First-principles data

## trigonal tungsten tantalum telluride (WTaTe4) (P-3m1)
LDA results
volume of the conventional unit cell (12 atoms): 298.1 Å³

## RbCd4P2As (P4/mmm)
PET-OMat-S (machine-learned potential) results
unit cell volume (8 atoms): 216.4 Å³

## rhombohedral ordered Hg0.25Cd0.75Se (R3m)
PET-MAD-S 1.6 (machine-learned potential) results
unit cell volume (hexagonal axes): 698.2 Å³
number of atoms in the cell: 24

## hexagonal intermetallic CaHgPb (P63/mmc)
PBEsol results
unit-cell volume: 160.9 Å³
number of formula units Z: 2

## RbHIF7 (P-1)
r2SCAN results
volume of the unit cell (Z = 2): 298.6 Å³
volume per atom: 14.93 Å³

## orthorhombic vanadium boride (VB) (Pnma)
r2SCAN results
unit cell volume (Z = 4): 71.92 Å³

## tetragonal lithium yttrium phosphide (Li2YP2) (I4/mmm)
r2SCAN results
conventional cell volume: 164.3 Å³
number of atoms in the cell: 10

## cubic Ge32 S1 Se31 (Pm-3m)
r2SCAN results
conventional cell volume: 1415 Å³
number of formula units Z: 1

## CsCl-type YZn
PBE results
unit cell volume: 46.11 Å³
number of atoms in the cell: 2
volume per atom: 23.05 Å³

## orthorhombic niobium aluminum nitride (Nb3AlN) (Cmcm)
r2SCAN results
volume of the conventional unit cell (Z = 4): 293.6 Å³

## ScAlN2 (Pna21)
r2SCAN results
conventional cell volume: 193.9 Å³
number of formula units Z: 4

## monoclinic lithium manganese oxide (Li6Mn5O12) (C2)
r²SCAN+U results
cell volume (Z = 2): 414.5 Å³
volume per atom: 9.010 Å³

## tetragonal YC2 (I4/mmm)
r²SCAN+rVV10 results
volume of the conventional unit cell (Z = 2): 82.80 Å³
volume per atom: 13.80 Å³

## monoclinic nickel selenide (Ni5Se8) (C2/m)
PET-OMat-S (machine-learned potential) results
unit cell volume: 457.2 Å³
number of formula units Z: 2
volume per atom: 17.58 Å³

## hexagonal intermetallic Pt2In (P63/mmc)
HSE06 results
volume of the unit cell: 101.1 Å³
number of atoms in the cell: 6

## trigonal intermetallic TiMo3Fe8 (P3m1)
EAM (force field) results
volume of the conventional unit cell (12 atoms): 158.1 Å³